DFT results

We ran G0W0+BSE on XeF4 [#87] (at 2 GPa) and found that its binding energy of the lowest direct exciton is 2.943 eV, its energy of the lowest bright exciton is 5.727 eV and its refractive index at 589 nm with excitons is 1.679.